Calculated properties

HSE06 hybrid DFT run on ZnTe1−xSex (x = 0.378) in F-43m, cubic, chemically disordered alloy finished: calculated SOC-corrected band gap = 1.90 eV, calculated band-gap bowing = 1.12 eV
r²SCAN+rVV10 run on tetragonal Ba2TiSi2O8(110) deposited on orthorhombic ScAlN2(100) [wurtzite (11-20)] finished: work of interfacial separation = 1.69 J/m², shortest nearest-neighbour distance across the interface = 1.85 angstrom, interface dipole barrier = 1.84 eV
r2SCAN meta-GGA run on Co4IrPt4 in Cmcm, orthorhombic finished: shear elastic modulus = 87 GPa, Young's modulus (Y) = 232 GPa
r2SCAN meta-GGA run on Pd5PtBi2 in Pbam finished: imaginary part of the interband dielectric function at 0.5 eV = 40, imaginary part of the interband dielectric function at 0.75 eV = 21, imaginary part of the interband dielectric function at 1 eV = 21, imaginary part of the interband dielectric function at 1.25 eV = 17, imaginary part of the interband dielectric function at 1.5 eV = 19, imaginary part of the interband dielectric function at 2 eV = 43
r2SCAN meta-GGA run on Cl2Cu3IN in Pm, monoclinic finished: formation energy from the elements = -0.13 eV/atom
HSE06 + SOC run on Si1−xGex (x = 0.5)–Si0.8125Ge0.15625Sn0.03125 heterointerface, strained to Si0.5Ge0.5 (110) finished: conduction band offset (second layer relative to the first layer) = -0.171 eV, valence band offset (first layer relative to the second layer) = 0.151 eV, calculated bandgap of the first layer = 0.991 eV, calculated bandgap of the second layer = 0.971 eV
r²SCAN + SOC run on Co3PtSc4 in Pmmm, orthorhombic finished: orbital magnetic moment of platinum with spins along the b axis = 0.022 μB
r2SCAN meta-GGA run on BaGd2O5Pt in P4/mbm, tetragonal (remark: without LO-TO splitting) finished: maximum zone-center phonon frequency (no LO-TO splitting) = 725 cm-1
r2SCAN meta-GGA run on LiMgO6ScTe in P1, triclinic finished: K_0 = 122 GPa
HSE06 hybrid DFT run on CDyFN2 in Cmcm, orthorhombic (remark: 4f levels left out) finished: calculated band gap = 4.06 eV
r2SCAN meta-GGA run on CsSr2GaO4 in Cmcm finished: shortest Ga–O bond length = 1.82 angstrom, shortest Sr–O bond length = 2.48 angstrom, shortest Cs–O bond length = 3.16 angstrom
PET-OMat-S (machine-learned potential) run on Co2Ta3V in Fmm2, orthorhombic finished: average volume per atom = 14.9 A^3/atom
r2SCAN meta-GGA run on BaBiO(AsO4) in P-1 finished: average Bader volume per Ba atom = 24.1 Å3, average Bader volume per Bi atom = 22.6 Å3, average Bader volume per As atom = 7.9 Å3, average Bader volume per O atom = 16.7 Å3
HISS+SOC run on Al2As6Ga5Sb in R3m, rhombohedral, +1% strain applied along the [11-20] axis finished: calculated band gap = 0.70 eV
EDIP (force field) run on open-framework elemental silicon (Si24), +1% (010) biaxial strain, out-of-plane dimension fixed finished: minimum optical phonon frequency ω_min at the Γ point (imaginary modes negative) = 28.58 cm-1
r2SCAN meta-GGA run on Cu2HgSSe3Si in Cm, monoclinic finished: shear elastic modulus = 26.5 GPa, Young's modulus (Y) = 70.5 GPa, Poisson ratio = 0.33, mass density = 5.99 g/cm³, bulk modulus of elasticity = 68.9 GPa, A^U = 0.87
r²SCAN+rVV10 run on AlInLi2Te4 in I-4, tetragonal finished: hull distance = 0.0 meV per atom, cohesive energy = 3.24 eV/atom, mass density = 4.44 g/cm³, DFT+SOC formation energy = -0.780 eV/atom
r2SCAN meta-GGA run on FeN2Th in P4/mmm, tetragonal, (112) surface plane finished: WF = 3.13 eV
r²SCAN+rVV10 run on BaTm2Se4 in Pnma, at 600 K finished: phononic part of the thermal conductivity = 1.4 W/(m·K), isotopically pure κ_ph = 1.4 W/(m·K), lattice thermal conductivity including grain-boundary scattering (100 nm grains) = 1.1 W/(m·K), lattice thermal diffusivity α_L = 0.92 mm²/s, ρc_v = 1.48 MJ/(m³ K), C_v-weighted anharmonic phonon linewidth as % of frequency = 2.5
r2SCAN meta-GGA run on Co6Si4Zr in P-6m2, hexagonal finished: principal component of the electric field gradient at the zirconium site = -5.49 ×10²¹ V/m², quadrupole asymmetry parameter for zirconium = 0.00, modulus of the zirconium nuclear quadrupole coupling e²Qq/h = 23.3 MHz, frequency of the uppermost Zr NQR line = 7.00 MHz
r²SCAN+rVV10 run on BiLa6Sn2Te3 in C2/m, monoclinic finished: average Bader volume per La atom = 25.1 Å3, average Bader volume per Sn atom = 45.1 Å3, average Bader volume per Bi atom = 45.8 Å3, average Bader volume per Te atom = 44.7 Å3
r²SCAN + SOC run on O4SnZr in C2/c, monoclinic, n-type conduction finished: peak τ-scaled power factor σS²/τ at 300 K = 9.2 ×10¹⁰ W/(m K² s), peak τ-scaled power factor σS²/τ at 600 K = 22 ×10¹⁰ W/(m K² s), peak τ-scaled power factor σS²/τ at 900 K = 38 ×10¹⁰ W/(m K² s)
r²SCAN+rVV10 run on tetragonal NbP(103) deposited on cubic BeSe(110) (remark: this method failed a lab check: work of separation) finished: work of interfacial separation = 0.609 J/m²
r2SCAN meta-GGA run on Ba3NiTe4 in I-4m2, tetragonal finished: mass density = 5.43 g/cm³, formation energy ΔE_cp relative to the most competing phases = 45 meV per atom, cohesive energy = 4.08 eV/atom, electronic density of states at the Fermi level N(E_F) = 0.16 per eV per atom